Calculated properties

Q: What does optB86b-vdW+SOC give for cubic Pb2FeNbO6 [Fm-3m] (remark: not the ground state)?
A: The total spin moment is 4.88 μB per formula unit.

Q: What does r²SCAN give for triclinic Fe3Al3Ge2 [P-1]?
A: The magnetic moment is 0.00 μB/formula unit.

Task: estimate the r2SCAN+U result for tetragonal PtTi4O10 [P4_2/mnm].
Answer: magnetic moment per formula unit 0.00 μB

Task: estimate the r²SCAN result for Zr2TiAl [Fm-3m].
Answer: total spin moment 2.49 μB per formula unit